{"formula": "dithallium oxide", "sg": "R3̄m", "case": "hole carriers", "xc": "r2SCAN + spin-orbit coupling", "remark": "The undoped crystal's own electrons and holes change the coefficient by 10 μV/K or more up to 10¹⁸ per cm³ at 600 K and up to 10¹⁹ at 900 K, and the second set's often at heavier doping and lower temperature too. Those values, of which some even have their sign reversed, hang on the gap, and on giving electrons and holes the same relaxation time. r2SCAN usually makes a gap too narrow. HSE06 gives these bands a gap of 0.89 eV", "Seebeck coefficient at 600 K (doping 1e+18 per cm³) [μV/K]": 641, "Seebeck coefficient at 600 K (doping 1e+19 per cm³) [μV/K]": 529, "Seebeck coefficient at 600 K (doping 1e+20 per cm³) [μV/K]": 333, "Seebeck coefficient at 600 K (doping 1e+21 per cm³) [μV/K]": 147}
{"formula": "Sr3Sn2O7", "sg": "Cmcm", "case": "holes", "xc": "r2SCAN + spin-orbit coupling", "remark": "The holes are so heavy that they may hop rather than move in bands, which the calculation assumes", "Seebeck coefficient at 600 K (doping 1e+18 per cm³) [μV/K]": 816, "Seebeck coefficient at 600 K (doping 1e+19 per cm³) [μV/K]": 617, "Seebeck coefficient at 600 K (doping 1e+20 per cm³) [μV/K]": 419, "Seebeck coefficient at 600 K (doping 1e+21 per cm³) [μV/K]": 220}
{"formula": "Na₂BaMg(PO₄)₂", "sg": "P3̄", "case": "hole carriers", "xc": "r2SCAN + spin-orbit coupling", "Seebeck coefficient at 600 K (doping 1e+18 per cm³) [μV/K]": 841, "Seebeck coefficient at 600 K (doping 1e+19 per cm³) [μV/K]": 643, "Seebeck coefficient at 600 K (doping 1e+20 per cm³) [μV/K]": 444, "Seebeck coefficient at 600 K (doping 1e+21 per cm³) [μV/K]": 246}
{"formula": "MgIn₂GeN₄", "sg": "I4̄2m", "case": "conduction-band electrons", "xc": "r2SCAN + spin-orbit coupling", "Seebeck coefficient at 600 K (doping 1e+18 per cm³) [μV/K]": -340, "Seebeck coefficient at 600 K (doping 1e+19 per cm³) [μV/K]": -159, "Seebeck coefficient at 600 K (doping 1e+20 per cm³) [μV/K]": -50}
{"formula": "ordered GaAs₀.₂₅P₀.₇₅", "sg": "P4̄3m", "case": "conduction-band electrons", "xc": "r2SCAN + spin-orbit coupling", "Seebeck coefficient at 600 K (doping 1e+18 per cm³) [μV/K]": -500, "Seebeck coefficient at 600 K (doping 1e+19 per cm³) [μV/K]": -312, "Seebeck coefficient at 600 K (doping 1e+20 per cm³) [μV/K]": -185, "Seebeck coefficient at 600 K (doping 1e+21 per cm³) [μV/K]": -109}
{"formula": "half-Heusler LiMgAs", "case": "conduction-band electrons", "xc": "HSE06 + spin-orbit coupling", "Seebeck coefficient at 600 K (doping 1e+18 per cm³) [μV/K]": -528, "Seebeck coefficient at 600 K (doping 1e+19 per cm³) [μV/K]": -331, "Seebeck coefficient at 600 K (doping 1e+20 per cm³) [μV/K]": -150}
{"formula": "CdBeSe2", "sg": "Pna21", "case": "electrons", "xc": "r2SCAN + spin-orbit coupling", "Seebeck coefficient at 600 K (doping 1e+18 per cm³) [μV/K]": -376, "Seebeck coefficient at 600 K (doping 1e+19 per cm³) [μV/K]": -189, "Seebeck coefficient at 600 K (doping 1e+20 per cm³) [μV/K]": -61}
{"formula": "Ca₅Ge₃O₁₁", "sg": "P1̄", "case": "hole carriers", "xc": "r2SCAN + spin-orbit coupling", "remark": "The holes are so heavy that they may hop rather than move in bands, which the calculation assumes", "Seebeck coefficient at 600 K (doping 1e+18 per cm³) [μV/K]": 758, "Seebeck coefficient at 600 K (doping 1e+19 per cm³) [μV/K]": 559, "Seebeck coefficient at 600 K (doping 1e+20 per cm³) [μV/K]": 361, "Seebeck coefficient at 600 K (doping 1e+21 per cm³) [μV/K]": 168}